Simulation summary

Q: What does r²SCAN give for CeCaK2O4 (P2/m)?
A: The main component Vzz of the EFG tensor at Ca is 3.13 ×10²¹ V/m², the Ca quadrupolar asymmetry parameter ηQ is 0.29, the absolute value of eQV_zz/h at the calcium nucleus is 3.09 MHz, the highest-frequency Ca NQR line is 0.656 MHz, the main component Vzz of the EFG tensor at Ce is 21.1 ×10²¹ V/m² and the Ce quadrupolar asymmetry parameter ηQ is 0.26.

Task: estimate the r²SCAN result for AgAuZn3 (Pnma).
Answer: absorption cross section per particle volume (C_abs/V) for a small sphere immersed in water, 400 to 700 nm 13 μm²/μm³ and absorption cross section per particle volume (C_abs/V) for a small sphere immersed in water, 700 to 1350 nm 2.1 μm²/μm³

Q: What does HSE give for SnNiPt2 (I4/mmm)?
A: The maximum absolute site-projected moment within Ni spheres is 1.13 μ_B.

Q: What does GGA-PBE give for monticellite (CaMgSiO4) (Pnma)?
A: The C33 is 210 GPa, the C44 is 56.1 GPa and the C66 is 48.0 GPa.

Task: estimate the PET-OMAD-S (machine-learned potential) result for ZnCrO4 (P2/c).
Answer: lowest Γ-point phonon frequency excluding acoustic modes (imaginary reported as negative) -67.98 cm-1

Q: What does r²SCAN give for Sn4AuNi (P4/mmm) (remark: metallic, and in good metals electrons carry most of the heat)?
A: The electron thermal conductivity ke at 300 K (WF law) is 52 W/(m·K), the bulk modulus divided by modulus of rigidity is 5.44, the longitudinal acoustic velocity is 3.38 km/s, the transverse elastic wave velocity vt is 1.30 km/s, the Debye-averaged speed of sound is 1.47 km/s, the θ_Debye is 155 K and the lower limit of lattice thermal conductivity is 0.41 W/(m·K).

Q: What does r²SCAN give for Pb2ZrTiO6 (Cm)?
A: The C11 is 146 GPa, the C12 is 55.6 GPa, the C13 is 99.5 GPa, the C22 is 228 GPa, the C23 is 96.1 GPa and the C33 is 216 GPa.

Task: estimate the r2SCAN+rVV10 result for the (11-1) face of Sn2Mg2AsP3 (C2) (top layer MgSnAsP, then MgSnP2, from the bulk band edges).
Answer: surface IP 5.63 eV

Task: estimate the DFT-LDA result for HgCd3Ca4Ge4 (I-42m).
Answer: electronic density of states near the Fermi level (within about 0.4 eV) 0.294 states/eV per atom

Task: estimate the r²SCAN result for MoPt2-type Pt2V ((001) biaxial strain, ε∥ = +2%, ε⊥ = 0).
Answer: electronic density of states near the Fermi level (within about 0.2 eV) 0.707 states/eV per atom, avg. Fermi velocity vF 4.580 10⁵ m/s, strain energy 21.72 meV atom⁻¹ and half-trace of the in-plane stress tensor (compression negative) 11.36 GPa

Task: estimate the MACE-MPA-0 (machine-learned potential) result for Ti2W3C2N3 (P-6m2).
Answer: formation energy per atom -0.46 eV per atom

Q: What does r²SCAN give for Zn5Sr4Ba (P4/mmm)?
A: The C11 is 47.5 GPa, the C12 is 16.6 GPa, the C13 is 16.6 GPa, the C33 is 47.9 GPa, the C44 is 19.7 GPa and the C66 is 22.1 GPa.

Q: What does r2SCAN with the coupling to phonons give for Zr8C4O3 (R-3m)?
A: The γ (r2SCAN) is 14.29 mJ/(mol K²).

Task: estimate the HSE result for a Li atom occupying a Na lattice site in VNaO2F2 (P21) (substituted fraction x = 1/4) (remark: doubtful: it includes the strain energy of another functional's geometry).
Answer: ΔE_sub -0.06 eV

Task: estimate the HSE result for hexagonal MnRbCl3 (P63/mmc).
Answer: theoretical direct band gap 5.53 eV

Q: What does r²SCAN give for the neutral Ti vacancy in Sn9TiO20 (C2/m) (Ti-rich regime)?
A: The variation of the total magnetic moment is 0.0 μ_B.